Calculated properties

compound, symmetry, theory, shear modulus μ [GPa], Young's modulus [GPa], Poisson coefficient, density [g/cm3], bulk modulus [GPa], universal anisotropy index A^U
SrMgAg2Zn2, P-3m1, r²SCAN, 23.5, 61.4, 0.31, 5.85, 51.5, 0.61